crystal & symmetry & method & result \\
\hline
Ir2NV & R3m, no. 160 & r²SCAN & cell volume V (hexagonal axes, 48 atoms) 553.9 Å³ \\
Ba3NiO9Ta2 & P-3m1, no. 164 & HSE06 & cell volume V (Z = 1) 203.1 Å³ \\
Hf2LaN10Ta2Y3 & Amm2, no. 38 & r²SCAN & unit cell volume 472.7 Å³; number of atoms in the cell 36 \\
Ag7Cu & C2/m, no. 12 & PBEsol & volume of the unit cell 256.5 Å³; number of formula units Z 2; volume per atom 16.03 Å³ \\
Ag3C6Cs2K & C2/m, no. 12 & r²SCAN & unit cell volume 680.9 Å³; number of atoms in the cell 24 \\
RuSn & P2_13, no. 198 & HISS & unit-cell volume 133.2 Å³; number of atoms in the cell 8 \\
TaNb2HfO8 & Pmmm & SevenNet-0 (machine-learned potential) & cell volume 148.5 Å³; number of formula units Z 1 \\
W3MoNi4Pd4 & Pmmm & r²SCAN & cell volume V (12 atoms) 162.2 Å³; volume per atom 13.52 Å³ \\